Compound  Symmetry  Method  Result
YMg$_5$Pt$_2$  Immm  DFT (r2SCAN)  Fermi-level DOS projected onto Y 4d orbitals (per eV per Y atom) 0.88; Fermi-level DOS projected onto Pt 5d orbitals (per eV per Pt atom) 0.16
CaPt2SnSi  P4/nmm  DFT (r2SCAN)  Fermi-level DOS projected onto Ca 3d orbitals (per eV per Ca atom) 0.34; Fermi-level DOS projected onto Pt 5d orbitals (per eV per Pt atom) 0.29; Fermi-level DOS projected onto Sn 5s orbitals (per eV per Sn atom) 0.074; Fermi-level DOS projected onto Sn 5p orbitals (per eV per Sn atom) 0.34; Fermi-level DOS projected onto Si 3p orbitals (per eV per Si atom) 0.45
HfCu$_2$Ga$_2$  I4/mmm  DFT (r2SCAN)  Fermi-level DOS projected onto Hf 5d orbitals (per eV per Hf atom) 0.82; Fermi-level DOS projected onto Cu 3d orbitals (per eV per Cu atom) 0.11; Fermi-level DOS projected onto Ga 4s orbitals (per eV per Ga atom) 0.034; Fermi-level DOS projected onto Ga 4p orbitals (per eV per Ga atom) 0.24
Y$_3$Ag  Pnma  DFT (r2SCAN)  Fermi-level DOS projected onto Y 4d orbitals (per eV per Y atom) 0.65; Fermi-level DOS projected onto Ag 4d orbitals (per eV per Ag atom) 0.039
CuPt$_2$F$_{12}$  P$\bar{1}$  r2SCAN+U+rVV10  Fermi-level DOS projected onto Cu 3d orbitals (per eV per Cu atom) 0.11; Fermi-level DOS projected onto Pt 5d orbitals (per eV per Pt atom) 1.50; Fermi-level DOS projected onto F 2p orbitals (per eV per F atom) 0.34
Ta$_5$Mo$_4$Cr  P4/mmm  DFT (r2SCAN)  Fermi-level DOS projected onto Ta 5d orbitals (per eV per Ta atom) 0.42; Fermi-level DOS projected onto Mo 4d orbitals (per eV per Mo atom) 0.62; Fermi-level DOS projected onto Cr 3d orbitals (per eV per Cr atom) 1.14
ZrFeP  P$\bar{6}$2m  DFT (r2SCAN)  Fermi-level DOS projected onto Zr 4d orbitals (per eV per Zr atom) 0.40; Fermi-level DOS projected onto Fe 3d orbitals (per eV per Fe atom) 0.45; Fermi-level DOS projected onto P 3p orbitals (per eV per P atom) 0.068
Y$_2$W$_4$Ni$_3$C$_3$  C2/c  DFT (r2SCAN)  Fermi-level DOS projected onto Y 4d orbitals (per eV per Y atom) 0.39; Fermi-level DOS projected onto W 5d orbitals (per eV per W atom) 0.72; Fermi-level DOS projected onto Ni 3d orbitals (per eV per Ni atom) 0.69; Fermi-level DOS projected onto C 2p orbitals (per eV per C atom) 0.12
ZrCu3  Pmmn  DFT (r2SCAN)  Fermi-level DOS projected onto Zr 4d orbitals (per eV per Zr atom) 1.30; Fermi-level DOS projected onto Cu 3d orbitals (per eV per Cu atom) 0.12
Ti5MoGa2  P-4m2  DFT (r2SCAN)  Fermi-level DOS projected onto Ti 3d orbitals (per eV per Ti atom) 1.07; Fermi-level DOS projected onto Mo 4d orbitals (per eV per Mo atom) 1.01; Fermi-level DOS projected onto Ga 4s orbitals (per eV per Ga atom) 0.023; Fermi-level DOS projected onto Ga 4p orbitals (per eV per Ga atom) 0.27
Yb$_4$As$_3$  I$\bar{4}$3d  r2SCAN+rVV10  Fermi-level DOS projected onto Yb 5d orbitals (per eV per Yb atom) 0.093; Fermi-level DOS projected onto Yb 4f orbitals (per eV per Yb atom) 3.45; Fermi-level DOS projected onto As 4s orbitals (per eV per As atom) 0.005; Fermi-level DOS projected onto As 4p orbitals (per eV per As atom) 0.095
hexagonal close-packed Eu  -  DFT (r2SCAN)  Fermi-level DOS projected onto Eu 5d orbitals (per eV per Eu atom) 0.99; Fermi-level DOS projected onto Eu 4f orbitals (per eV per Eu atom) 0.38
NiCuZnGa  F$\bar{4}$3m  DFT (r2SCAN)  Fermi-level DOS projected onto Ni 3d orbitals (per eV per Ni atom) 0.49; Fermi-level DOS projected onto Cu 3d orbitals (per eV per Cu atom) 0.085; Fermi-level DOS projected onto Zn 3d orbitals (per eV per Zn atom) 0.011; Fermi-level DOS projected onto Ga 4s orbitals (per eV per Ga atom) 0.061; Fermi-level DOS projected onto Ga 4p orbitals (per eV per Ga atom) 0.37
YbGaAl  P6$_3$/mmc  DFT (r2SCAN)  Fermi-level DOS projected onto Yb 5d orbitals (per eV per Yb atom) 0.54; Fermi-level DOS projected onto Yb 4f orbitals (per eV per Yb atom) 0.93; Fermi-level DOS projected onto Ga 4s orbitals (per eV per Ga atom) 0.012; Fermi-level DOS projected onto Ga 4p orbitals (per eV per Ga atom) 0.24; Fermi-level DOS projected onto Al 3p orbitals (per eV per Al atom) 0.20
Ti3Ge2  P4/mbm  DFT (r2SCAN)  Fermi-level DOS projected onto Ti 3d orbitals (per eV per Ti atom) 0.98; Fermi-level DOS projected onto Ge 4s orbitals (per eV per Ge atom) 0.006; Fermi-level DOS projected onto Ge 4p orbitals (per eV per Ge atom) 0.11
La2PdPt4Ga3  P-4m2  DFT (r2SCAN)  Fermi-level DOS projected onto La 5d orbitals (per eV per La atom) 0.48; Fermi-level DOS projected onto La 4f orbitals (per eV per La atom) 0.075; Fermi-level DOS projected onto Pd 4d orbitals (per eV per Pd atom) 0.23; Fermi-level DOS projected onto Pt 5d orbitals (per eV per Pt atom) 0.19; Fermi-level DOS projected onto Ga 4s orbitals (per eV per Ga atom) 0.071; Fermi-level DOS projected onto Ga 4p orbitals (per eV per Ga atom) 0.37
CaPd$_2$Al$_3$  P6/mmm  DFT (r2SCAN)  Fermi-level DOS projected onto Ca 3d orbitals (per eV per Ca atom) 0.54; Fermi-level DOS projected onto Pd 4d orbitals (per eV per Pd atom) 0.26; Fermi-level DOS projected onto Al 3p orbitals (per eV per Al atom) 0.53
AuSn$_5$Se$_4$  I4/mmm  r2SCAN+rVV10  Fermi-level DOS projected onto Au 5d orbitals (per eV per Au atom) 0.063; Fermi-level DOS projected onto Sn 5s orbitals (per eV per Sn atom) 0.041; Fermi-level DOS projected onto Sn 5p orbitals (per eV per Sn atom) 0.27; Fermi-level DOS projected onto Se 4p orbitals (per eV per Se atom) 0.077
Ca$_2$SbO$_2$Se$_2$  C2/m  DFT (r2SCAN)  Fermi-level DOS projected onto Ca 3d orbitals (per eV per Ca atom) 0.063; Fermi-level DOS projected onto Sb 5s orbitals (per eV per Sb atom) 0.38; Fermi-level DOS projected onto Sb 5p orbitals (per eV per Sb atom) 0.030; Fermi-level DOS projected onto O 2p orbitals (per eV per O atom) 0.14; Fermi-level DOS projected onto Se 4p orbitals (per eV per Se atom) 0.24
Zr$_2$Ru$_5$B$_2$P  P4/mbm  DFT (r2SCAN)  Fermi-level DOS projected onto Zr 4d orbitals (per eV per Zr atom) 0.45; Fermi-level DOS projected onto Ru 4d orbitals (per eV per Ru atom) 0.36; Fermi-level DOS projected onto B 2p orbitals (per eV per B atom) 0.10; Fermi-level DOS projected onto P 3p orbitals (per eV per P atom) 0.079
Sc$_{12}$Co$_6$Bi  Im$\bar{3}$  DFT (r2SCAN)  Fermi-level DOS projected onto Sc 3d orbitals (per eV per Sc atom) 0.31; Fermi-level DOS projected onto Co 3d orbitals (per eV per Co atom) 0.31; Fermi-level DOS projected onto Bi 6s orbitals (per eV per Bi atom) 0.008; Fermi-level DOS projected onto Bi 6p orbitals (per eV per Bi atom) 0.090
CaEuRh$_2$In$_4$  Amm2  DFT (r2SCAN)  Fermi-level DOS projected onto Ca 3d orbitals (per eV per Ca atom) 0.27; Fermi-level DOS projected onto Eu 5d orbitals (per eV per Eu atom) 0.39; Fermi-level DOS projected onto Eu 4f orbitals (per eV per Eu atom) 1.16; Fermi-level DOS projected onto Rh 4d orbitals (per eV per Rh atom) 0.47; Fermi-level DOS projected onto In 5s orbitals (per eV per In atom) 0.051; Fermi-level DOS projected onto In 5p orbitals (per eV per In atom) 0.41
La$_2$RuZn  Amm2  DFT (r2SCAN)  Fermi-level DOS projected onto La 5d orbitals (per eV per La atom) 0.86; Fermi-level DOS projected onto La 4f orbitals (per eV per La atom) 0.080; Fermi-level DOS projected onto Ru 4d orbitals (per eV per Ru atom) 0.47; Fermi-level DOS projected onto Zn 3d orbitals (per eV per Zn atom) 0.013
PdCu9Au2  P4/mmm  DFT (r2SCAN)  Fermi-level DOS projected onto Pd 4d orbitals (per eV per Pd atom) 0.13; Fermi-level DOS projected onto Cu 3d orbitals (per eV per Cu atom) 0.076; Fermi-level DOS projected onto Au 5d orbitals (per eV per Au atom) 0.052
Ba$_3$RhZn$_3$  C2/m  DFT (r2SCAN)  Fermi-level DOS projected onto Ba 5d orbitals (per eV per Ba atom) 0.74; Fermi-level DOS projected onto Rh 4d orbitals (per eV per Rh atom) 0.39; Fermi-level DOS projected onto Zn 3d orbitals (per eV per Zn atom) 0.006
La$_3$Zn$_4$Sn$_4$  Immm  DFT (r2SCAN)  Fermi-level DOS projected onto La 5d orbitals (per eV per La atom) 0.78; Fermi-level DOS projected onto La 4f orbitals (per eV per La atom) 0.074; Fermi-level DOS projected onto Zn 3d orbitals (per eV per Zn atom) 0.008; Fermi-level DOS projected onto Sn 5s orbitals (per eV per Sn atom) 0.011; Fermi-level DOS projected onto Sn 5p orbitals (per eV per Sn atom) 0.15
SnV$_6$O$_{12}$  R$\bar{3}$  r2SCAN+U  Fermi-level DOS projected onto Sn 5s orbitals (per eV per Sn atom) 0.002; Fermi-level DOS projected onto Sn 5p orbitals (per eV per Sn atom) 0.009; Fermi-level DOS projected onto V 3d orbitals (per eV per V atom) 0.58; Fermi-level DOS projected onto O 2p orbitals (per eV per O atom) 0.093
Pd6AuZn3  P21/m  DFT (r2SCAN)  Fermi-level DOS projected onto Pd 4d orbitals (per eV per Pd atom) 0.22; Fermi-level DOS projected onto Au 5d orbitals (per eV per Au atom) 0.15; Fermi-level DOS projected onto Zn 3d orbitals (per eV per Zn atom) 0.006
Mg3Au4Ge  R-3m  DFT (r2SCAN)  Fermi-level DOS projected onto Au 5d orbitals (per eV per Au atom) 0.060; Fermi-level DOS projected onto Ge 4s orbitals (per eV per Ge atom) 0.087; Fermi-level DOS projected onto Ge 4p orbitals (per eV per Ge atom) 0.46
YAuSi  Pmmm  DFT (r2SCAN)  Fermi-level DOS projected onto Y 4d orbitals (per eV per Y atom) 0.59; Fermi-level DOS projected onto Au 5d orbitals (per eV per Au atom) 0.073; Fermi-level DOS projected onto Si 3p orbitals (per eV per Si atom) 0.23
Sr$_3$PdZn$_3$  C2/m  DFT (r2SCAN)  Fermi-level DOS projected onto Sr 4d orbitals (per eV per Sr atom) 0.74; Fermi-level DOS projected onto Pd 4d orbitals (per eV per Pd atom) 0.12; Fermi-level DOS projected onto Zn 3d orbitals (per eV per Zn atom) 0.005
Zr3Cu2Zn7  R-3m  DFT (r2SCAN)  Fermi-level DOS projected onto Zr 4d orbitals (per eV per Zr atom) 1.07; Fermi-level DOS projected onto Cu 3d orbitals (per eV per Cu atom) 0.099; Fermi-level DOS projected onto Zn 3d orbitals (per eV per Zn atom) 0.013